Calculated properties

Calculations on Ti$_{3}$Co$_{3}$NiPtAl$_{2}$ in Cm (-3.6% uniaxial strain parallel to [010]) with PBEsol+DMFT yield a Sommerfeld coefficient γ of 37.91 mJ/(mol K²).

With PBEsol+DMFT, we obtain for Mo$_{2}$CoNi in I4/mmm a Sommerfeld coefficient γ of 12.572 mJ/(mol K²).

Calculations on Mo$_{4}$InB$_{2}$P in P$\bar{6}$m2 with PBEsol+DMFT yield a Sommerfeld coefficient γ of 10.392 mJ/(mol K²).

Calculations on La2Pd3CuGa4 in P-4m2 (-1.6% uniaxial strain along [100]) with PBEsol+DMFT yield a Sommerfeld coefficient γ of 15.90 mJ/(mol K²).

With PBEsol+DMFT, we obtain for infinite-layer CaCuO$_{2}$ (biaxially strained by +1.6% in the (110) plane, cell otherwise fixed) a Sommerfeld coefficient γ of 4.024 mJ/(mol K²).

Calculations on PdNi2B in Cmcm with PBEsol+DMFT yield a Sommerfeld coefficient γ of 7.536 mJ/(mol K²).

With PBEsol+DMFT, we obtain for CoIrAl in F$\bar{4}$3m a Sommerfeld coefficient γ of 60.96 mJ/(mol K²).

With PBEsol+DMFT, we obtain for LaRuIrP$_{2}$ in I$\bar{4}$m2 a Sommerfeld coefficient γ of 4.170 mJ/(mol K²).